Calculated properties

| formula | symmetry | method | remark | energy of mixing from V and Cr in the Im-3m structure [meV/atom] |
|---|---|---|---|---|
| V₃Cr | Fm3̄m | AM05 | doubtful | -28.23 |